DFT results

Q: What does MS2 give for Ca2AsBr [P3m1]?
A: The volume of the conventional unit cell (4 atoms) is 127.7 Å³ and the volume per atom is 31.93 Å³.

Q: What does rev-vdW-DF2 give for Pb8C7Ge [P3m1]?
A: The unit-cell volume (Z = 1) is 324.5 Å³.

Q: What does DFT (PBE) give for Mg6ZnSn [P4/mmm, tetragonal]?
A: The unit-cell volume is 172.6 Å³ and the number of formula units Z is 1.

Q: What does SOGGA give for Nb4B2SnS [P-6m2, hexagonal]?
A: The unit-cell volume is 118.3 Å³ and the number of atoms in the cell is 8.

Q: What does hybrid DFT (HSE06) give for LiCuH2 [P-4m2, tetragonal]?
A: The volume of the unit cell is 34.16 Å³, the number of atoms in the cell is 4 and the volume per atom is 8.540 Å³.

Task: estimate the SG4 result for Nb2Co2NiAl [P2/m, monoclinic].
Answer: cell volume V (Z = 1) 78.32 Å³ and volume per atom 13.05 Å³

Q: What does DFT (r2SCAN) give for rock salt lutetium monosulfide [Fm-3m, cubic]?
A: The conventional cell volume (8 atoms) is 153.3 Å³.

Q: What does r2SCAN+SOC give for Ti4Pd2Si3Ge [Amm2, orthorhombic]?
A: The cell volume V is 299.2 Å³, the number of formula units Z is 2 and the volume per atom is 14.96 Å³.

Q: What does SevenNet-l3i5 (machine-learned potential) give for CaS3 [Aea2] (remark: doubtful: it relaxed to a cell whose proportions differ from the given one's by over 8%)?
A: The cell volume V (Z = 4) is 368.8 Å³ and the volume per atom is 23.05 Å³.

Q: What does SCAN give for alpha-tungsten?
A: The cell volume V (2 atoms) is 30.95 Å³ and the volume per atom is 15.47 Å³.

Q: What does DFT (PBEsol) give for PdCo6Sn4 [P3m1]?
A: The cell volume (11 atoms) is 161.2 Å³.

Q: What does DFT (PBE) give for LiPt2 [P6_3/mmc, hexagonal]?
A: The volume of the unit cell is 87.90 Å³ and the number of formula units Z is 2.

Q: What does MACE-MPA-0 (machine-learned potential) give for WHf3O8 [Cmmm, orthorhombic]?
A: The cell volume V is 305.1 Å³ and the number of formula units Z is 2.

Q: What does DFT (PBEsol) give for Zr5Mo [P4/mmm, tetragonal]?
A: The unit cell volume (6 atoms) is 125.2 Å³ and the volume per atom is 20.86 Å³.

Task: estimate the DFT (PBE) result for SnGeO4 [I4_1/a, tetragonal].
Answer: volume of the conventional unit cell (24 atoms) 259.8 Å³ and volume per atom 10.83 Å³

Q: What does r2SCAN+rVV10 give for BaP2S6 [C2/c, monoclinic]?
A: The unit cell volume is 928.4 Å³ and the number of atoms in the cell is 36.

Task: estimate the PBE+D3 result for LiH2N [P-42_1m, tetragonal].
Answer: unit cell volume 55.72 Å³, number of formula units Z 2 and volume per atom 6.965 Å³

Task: estimate the DFT (r2SCAN) result for HgZrO3 [R-3c].
Answer: unit cell volume (hexagonal axes) 398.4 Å³, number of formula units Z 6 and volume per atom 13.28 Å³

Q: What does DFT (LDA) give for RuBi2 [C2/m, monoclinic]?
A: The volume of the unit cell is 290.4 Å³ and the number of formula units Z is 4.

Task: estimate the DFT (PBE) result for SnNi2P2 [Cmcm].
Answer: cell volume V 335.0 Å³ and number of atoms in the cell 20

Task: estimate the r2SCAN+U result for Li4Ni3Ti3Sb2O16 [C2/m, monoclinic].
Answer: unit cell volume (56 atoms) 605.9 Å³ and volume per atom 10.82 Å³

Q: What does DFT (r2SCAN) give for MgScTiS4 [Imma, orthorhombic]?
A: The unit cell volume (28 atoms) is 582.1 Å³.

Q: What does hybrid DFT (HSE06) give for Ba2Te7O16 [C2, monoclinic]?
A: The unit-cell volume (50 atoms) is 930.0 Å³ and the volume per atom is 18.60 Å³.

Q: What does DFT (r2SCAN) give for Li7N2F [Cmcm, orthorhombic]?
A: The unit-cell volume (Z = 4) is 428.4 Å³.